We ran r²SCAN+rVV10 on amorphous Ga29Ge29In29Zn13 oxide (remark: a learned potential made the glass; this method failed its lab check; its conductivities tend to be low) and found that its Allen-Feldman thermal conductivity (100 K) is 0.411 W/(m K), its Allen-Feldman thermal conductivity (150 K) is 0.533 W/(m K), its Allen-Feldman thermal conductivity (200 K) is 0.612 W/(m K), its Allen-Feldman thermal conductivity (250 K) is 0.667 W/(m K), its Allen-Feldman thermal conductivity (400 K) is 0.753 W/(m K) and its Allen-Feldman thermal conductivity (500 K) is 0.780 W/(m K).
When CaMg2Au4Ga (space group R-3m, No. 166) is calculated with r²SCAN, the mean Bader basin volume (Ca) is 13.7 Å³, the mean Bader basin volume (Mg) is 6.2 Å³, the mean Bader basin volume (Au) is 28.9 Å³ and the mean Bader basin volume (Ga) is 13.8 Å³.
We ran r²SCAN on Ca2Ni4GaSn3 (space group P-4m2, No. 115) and found that its electrons per atom (filled shells, Ni 3d) is 9.0, its band centre from the Fermi level (filled shells, Ni 3d) is -1.76 eV, its electrons per atom (filled shells, Ga 4s) is 1.4, its band centre from the Fermi level (filled shells, Ga 4s) is -6.35 eV, its electrons per atom (filled shells, Ga 4p) is 2.5 and its band centre from the Fermi level (filled shells, Ga 4p) is -3.02 eV.
We ran r²SCAN on Sr2MgCu3Sb4 (space group P-4m2, No. 115) and found that its elastic constant (C11) is 95.9 GPa, its elastic constant (C12) is 50.4 GPa, its elastic constant (C13) is 36.8 GPa, its elastic constant (C33) is 105 GPa, its elastic constant (C44) is 35.2 GPa and its elastic constant (C66) is 23.2 GPa.
We ran r²SCAN on Pd5Ag5Au2 (space group C2/m) (remark: metallic, and in good metals electrons carry most of the heat) and found that its bulk over shear modulus is 3.29, its longitudinal sound speed is 4.01 km/s, its transverse sound speed is 1.87 km/s, its mean sound speed is 2.10 km/s, its Debye temperature is 247 K and its minimum lattice thermal conductivity is 0.67 W/(m K).
When ScMg2Co9 (space group R-3m, No. 166) is calculated with r²SCAN, the site moments (Sc) is -0.39 μB and the site moments (Mg) is -0.11 μB.
We ran HSE06 on NbO(PO4) (space group Pna21) and found that its electronic permittivity is 3.56, its refractive index is 1.89, its birefringence is 0.098, its reflectance below the gap is 0.094 and its electronic polarisability is 11.2 Å³ per formula unit.
We ran WC on Ni3Ag2CuSn2 (space group Pm, No. 6) (remark: doubtful: it includes the strain energy of another functional's geometry) and found that its energy of formation is 0.06 eV/atom.
We ran HSE06 on SrB2O4 (space group Cccm) and found that its calculated band gap is 6.82 eV.
When Ca2NiIr2 (space group Immm, No. 71) is calculated with r²SCAN, the width of hyperbolic range is 0.63 eV and the mean interband ε2 from 800 to 2500 nm is 15.
When the In0.1875Al0.8125As0.3125Sb0.6875/AlSb heterojunction, (001) orientation, at the in-plane lattice constant of GaSb is calculated with HSE06+SOC, the hole barrier from the first layer into the second is -0.064 eV, the calculated first layer's gap is 1.442 eV and the calculated second layer's gap is 1.456 eV.
When interstitial H in RbLiCl2 (space group Cmcm) is calculated with r²SCAN, against HSE06's band edges, the defect's donor level, below the conduction-band bottom is 2.56 eV, the defect's deepest level, from the nearer band edge is 2.56 eV, the defect's acceptor level, above the valence-band top is 3.99 eV and the formation energy of interstitial H⁺ at the valence-band top is -1.11 eV.